With TPSS, we obtain for Y4HfTi2SnO14 (space group C2/m) a volume of the unit cell (44 atoms) of 547.1 Å³.
With r2SCAN, we obtain for PtPd₂HgO₆ (space group No. 65) a volume of the unit cell (20 atoms) of 235.2 Å³ and a volume per atom of 11.76 Å³.
With PBEsol, we obtain for monoclinic hafnium oxide (space group No. 14) a volume of the unit cell (Z = 4) of 135.4 Å³ and a volume per atom of 11.28 Å³.
With PET-OMat-S (machine-learned potential), we obtain for HgCdSeTe (space group No. 25) a volume of the unit cell of 133.8 Å³ and a number of formula units Z of 1.
Calculations on Ge5Si (space group P-62m) with GFN1-xTB (tight binding) yield a volume of the unit cell (12 atoms) of 286.8 Å³.
Calculations on ordered AlP₀.₅Sb₀.₅ (space group No. 8) with LDA yield a volume of the unit cell (16 atoms) of 384.9 Å³.
With PBEsol, we obtain for BaSrZnSb2 (space group Cmc21) a volume of the unit cell (Z = 4) of 652.7 Å³ and a volume per atom of 32.64 Å³.
With PBEsol, we obtain for Cs3RbTlBr5 (space group P1) a volume of the unit cell (10 atoms) of 430.3 Å³ and a volume per atom of 43.03 Å³.
With r2SCAN+rVV10, we obtain for CsC₅ (space group No. 12) a volume of the unit cell (24 atoms) of 315.6 Å³.
Calculations on AuRb₂As (space group No. 63) with r2SCAN+rVV10 yield a volume of the unit cell (Z = 4) of 511.5 Å³.
Calculations on beta-tin (space group No. 141) with GFN1-xTB (tight binding) yield a volume of the unit cell of 88.87 Å³ and a number of atoms in the cell of 4.
With PBE, we obtain for KB₅C (space group No. 46) a volume of the unit cell (28 atoms) of 282.8 Å³.
Calculations on antifluorite magnesium germanide (space group No. 225) with PBEsol yield a volume of the unit cell of 258.3 Å³ and a number of atoms in the cell of 12.
Calculations on PtV₃N (space group No. 221) with BEEF-vdW yield a volume of the unit cell (Z = 1) of 61.22 Å³.
With HSE06, we obtain for Mn12SiGe3 (space group Pm-3m) (remark: doubtful) a volume of the unit cell of 255.3 Å³ and a number of formula units Z of 1.
Calculations on sodium lanthanum oxide (space group No. 166) with SevenNet-0+D3(BJ) (machine-learned potential) yield a volume of the unit cell (hexagonal axes) of 190.8 Å³ and a number of formula units Z of 3.
Calculations on PaAlO₄ (space group No. 141) with r2SCAN yield a volume of the unit cell (Z = 4) of 307.7 Å³ and a volume per atom of 12.82 Å³.
With r2SCANh, we obtain for Cu₂SiSe₂S (space group No. 36) a volume of the unit cell (24 atoms) of 467.8 Å³ and a volume per atom of 19.49 Å³.
Calculations on BeZn₁₆Mg₇S₂₄ (space group No. 6) with r2SCANh yield a volume of the unit cell (48 atoms) of 970.1 Å³ and a volume per atom of 20.21 Å³.
With BEEF-vdW, we obtain for SnHfGe₂O₈ (space group No. 82) a volume of the unit cell of 258.5 Å³ and a number of formula units Z of 2.
Calculations on Mg2Zn5O7 (space group Cm) with rigid-ion Morse (force field) yield a volume of the unit cell (Z = 2) of 330.0 Å³ and a volume per atom of 11.78 Å³.
With SevenNet-l3i5 (machine-learned potential), we obtain for IrCaS₃ (space group No. 63) a volume of the unit cell of 380.2 Å³ and a number of atoms in the cell of 20.
With r2SCAN, we obtain for Lu2In (space group P63/mmc) a volume of the unit cell of 155.7 Å³, a number of formula units Z of 2 and a volume per atom of 25.95 Å³.
Calculations on D0a Cu₃Al with PET-MAD-S 1.6 (machine-learned potential) yield a volume of the unit cell of 96.25 Å³, a number of atoms in the cell of 8 and a volume per atom of 12.03 Å³.